Computed values

## La6MoO12 [R-3]
r2SCAN results
root mean square atomic displacement (La, ∥ c, 298 K): 0.073 Å
La RMS displacement ⊥ c at 298 K: 0.074 Å
root mean square atomic displacement (Mo, ∥ c, 298 K): 0.065 Å
Mo RMS displacement ⊥ c at 298 K: 0.063 Å
root mean square atomic displacement (O, ∥ c, 298 K): 0.088 Å
O RMS displacement ⊥ c at 298 K: 0.091 Å

## 3R beta-CCuNS
r2SCAN results
root mean square atomic displacement (S, ∥ c, 298 K): 0.098 Å
S RMS displacement ⊥ c at 298 K: 0.129 Å

## Mg2PSe [R3m]
r2SCAN results
root mean square atomic displacement (Mg, ∥ c, 298 K): 0.106 Å
Mg RMS displacement ⊥ c at 298 K: 0.107 Å
root mean square atomic displacement (P, ∥ c, 298 K): 0.093 Å
P RMS displacement ⊥ c at 298 K: 0.094 Å
root mean square atomic displacement (Se, ∥ c, 298 K): 0.091 Å
Se RMS displacement ⊥ c at 298 K: 0.097 Å

## CuS7SnTb3 [P63]
r2SCAN results
root mean square atomic displacement (Tb, ∥ c, 298 K): 0.105 Å
Tb RMS displacement ⊥ c at 298 K: 0.095 Å
root mean square atomic displacement (Cu, ∥ c, 298 K): 0.170 Å
Cu RMS displacement ⊥ c at 298 K: 0.096 Å
root mean square atomic displacement (Sn, ∥ c, 298 K): 0.079 Å
Sn RMS displacement ⊥ c at 298 K: 0.099 Å

## AlBa3F9 [Pnma]
r2SCAN results
rms displacement u_rms of Ba along [100] at T = 298 K: 0.094 Å
u_rms(Ba) along b at 298 K: 0.111 Å
root mean square atomic displacement (Ba, ∥ c, 298 K): 0.096 Å
rms displacement u_rms of Al along [100] at T = 298 K: 0.085 Å
u_rms(Al) along b at 298 K: 0.096 Å
root mean square atomic displacement (Al, ∥ c, 298 K): 0.095 Å

## PS4Sm [I41/acd]
r2SCAN results
root mean square atomic displacement (Sm, ∥ c, 298 K): 0.091 Å
Sm RMS displacement ⊥ c at 298 K: 0.102 Å
root mean square atomic displacement (P, ∥ c, 298 K): 0.087 Å
P RMS displacement ⊥ c at 298 K: 0.097 Å
root mean square atomic displacement (S, ∥ c, 298 K): 0.108 Å
S RMS displacement ⊥ c at 298 K: 0.114 Å

## CoHfLa2O6 [P21/c]
r2SCAN+U results
rms displacement u_rms of La along [100] at T = 298 K: 0.075 Å
u_rms(La) along b at 298 K: 0.075 Å
root mean square atomic displacement (La, ∥ c, 298 K): 0.075 Å
rms displacement u_rms of Co along [100] at T = 298 K: 0.069 Å
u_rms(Co) along b at 298 K: 0.070 Å
root mean square atomic displacement (Co, ∥ c, 298 K): 0.067 Å

## NaVS2 [R3m]
r2SCAN results
root mean square atomic displacement (Na, ∥ c, 298 K): 0.114 Å
Na RMS displacement ⊥ c at 298 K: 0.128 Å
root mean square atomic displacement (V, ∥ c, 298 K): 0.087 Å
V RMS displacement ⊥ c at 298 K: 0.093 Å
root mean square atomic displacement (S, ∥ c, 298 K): 0.086 Å
S RMS displacement ⊥ c at 298 K: 0.089 Å

## RbLa9Ir4O24 [I4/m]
r2SCAN results
root mean square atomic displacement (O, ∥ c, 298 K): 0.086 Å
O RMS displacement ⊥ c at 298 K: 0.104 Å

## langasite-type Ga3O14Si2Sr3Ta
r2SCAN results
root mean square atomic displacement (Si, ∥ c, 298 K): 0.071 Å
Si RMS displacement ⊥ c at 298 K: 0.073 Å
root mean square atomic displacement (O, ∥ c, 298 K): 0.089 Å
O RMS displacement ⊥ c at 298 K: 0.099 Å

## BaO15V10 [Cmce]
r2SCAN+U results
rms displacement u_rms of O along [100] at T = 298 K: 0.068 Å
u_rms(O) along b at 298 K: 0.068 Å
root mean square atomic displacement (O, ∥ c, 298 K): 0.069 Å

## Cu6S8TaV [P-4m2]
r2SCAN results
root mean square atomic displacement (Cu, ∥ c, 298 K): 0.117 Å
Cu RMS displacement ⊥ c at 298 K: 0.117 Å
root mean square atomic displacement (Ta, ∥ c, 298 K): 0.076 Å
Ta RMS displacement ⊥ c at 298 K: 0.077 Å
root mean square atomic displacement (V, ∥ c, 298 K): 0.078 Å
V RMS displacement ⊥ c at 298 K: 0.077 Å

## ClCu3ErO8Se2 francisite
r2SCAN results
rms displacement u_rms of O along [100] at T = 298 K: 0.109 Å
u_rms(O) along b at 298 K: 0.105 Å
root mean square atomic displacement (O, ∥ c, 298 K): 0.095 Å

## GaAlCr2O6 [R3]
r2SCAN+U results
root mean square atomic displacement (O, ∥ c, 298 K): 0.064 Å
O RMS displacement ⊥ c at 298 K: 0.060 Å

## LaZnSn [P63/mmc]
r2SCAN results
root mean square atomic displacement (La, ∥ c, 298 K): 0.084 Å
La RMS displacement ⊥ c at 298 K: 0.085 Å
root mean square atomic displacement (Zn, ∥ c, 298 K): 0.139 Å
Zn RMS displacement ⊥ c at 298 K: 0.089 Å
root mean square atomic displacement (Sn, ∥ c, 298 K): 0.092 Å
Sn RMS displacement ⊥ c at 298 K: 0.080 Å

## BrOSm [P4/nmm]
r2SCAN+rVV10 results
root mean square atomic displacement (Sm, ∥ c, 298 K): 0.110 Å
Sm RMS displacement ⊥ c at 298 K: 0.070 Å
root mean square atomic displacement (O, ∥ c, 298 K): 0.118 Å
O RMS displacement ⊥ c at 298 K: 0.072 Å
root mean square atomic displacement (Br, ∥ c, 298 K): 0.114 Å
Br RMS displacement ⊥ c at 298 K: 0.110 Å

## BaMg2Si2 [I4/mmm]
r2SCAN results
root mean square atomic displacement (Ba, ∥ c, 298 K): 0.101 Å
Ba RMS displacement ⊥ c at 298 K: 0.092 Å
root mean square atomic displacement (Mg, ∥ c, 298 K): 0.096 Å
Mg RMS displacement ⊥ c at 298 K: 0.096 Å
root mean square atomic displacement (Si, ∥ c, 298 K): 0.084 Å
Si RMS displacement ⊥ c at 298 K: 0.092 Å

## CrPTi [P-62m]
r2SCAN results
root mean square atomic displacement (Ti, ∥ c, 298 K): 0.059 Å
Ti RMS displacement ⊥ c at 298 K: 0.063 Å
root mean square atomic displacement (Cr, ∥ c, 298 K): 0.062 Å
Cr RMS displacement ⊥ c at 298 K: 0.052 Å
root mean square atomic displacement (P, ∥ c, 298 K): 0.057 Å
P RMS displacement ⊥ c at 298 K: 0.059 Å

## Cl6K2Te [P21/c]
r2SCAN+rVV10 results
rms displacement u_rms of Cl along [100] at T = 298 K: 0.208 Å
u_rms(Cl) along b at 298 K: 0.203 Å
root mean square atomic displacement (Cl, ∥ c, 298 K): 0.192 Å

## orthorhombic CaGeO3 perovskite
r2SCAN results
rms displacement u_rms of Ca along [100] at T = 298 K: 0.077 Å
u_rms(Ca) along b at 298 K: 0.074 Å
root mean square atomic displacement (Ca, ∥ c, 298 K): 0.074 Å
rms displacement u_rms of Ge along [100] at T = 298 K: 0.051 Å
u_rms(Ge) along b at 298 K: 0.051 Å
root mean square atomic displacement (Ge, ∥ c, 298 K): 0.052 Å

## Gd2ZnTiO6 [P21/c]
r2SCAN results
rms displacement u_rms of Ti along [100] at T = 298 K: 0.065 Å
u_rms(Ti) along b at 298 K: 0.067 Å
root mean square atomic displacement (Ti, ∥ c, 298 K): 0.065 Å
rms displacement u_rms of O along [100] at T = 298 K: 0.079 Å
u_rms(O) along b at 298 K: 0.077 Å
root mean square atomic displacement (O, ∥ c, 298 K): 0.080 Å

## Br4InK [Pnna]
r2SCAN+rVV10 results
rms displacement u_rms of Br along [100] at T = 298 K: 0.194 Å
u_rms(Br) along b at 298 K: 0.215 Å
root mean square atomic displacement (Br, ∥ c, 298 K): 0.209 Å

## CaLa2O6Rh [P21/c]
r2SCAN results
rms displacement u_rms of Ca along [100] at T = 298 K: 0.070 Å
u_rms(Ca) along b at 298 K: 0.072 Å
root mean square atomic displacement (Ca, ∥ c, 298 K): 0.073 Å
rms displacement u_rms of La along [100] at T = 298 K: 0.077 Å
u_rms(La) along b at 298 K: 0.074 Å
root mean square atomic displacement (La, ∥ c, 298 K): 0.080 Å

## AlNNd2O3 [I4mm]
r2SCAN results
root mean square atomic displacement (Nd, ∥ c, 298 K): 0.055 Å
Nd RMS displacement ⊥ c at 298 K: 0.063 Å
root mean square atomic displacement (Al, ∥ c, 298 K): 0.077 Å
Al RMS displacement ⊥ c at 298 K: 0.052 Å
root mean square atomic displacement (O, ∥ c, 298 K): 0.078 Å
O RMS displacement ⊥ c at 298 K: 0.072 Å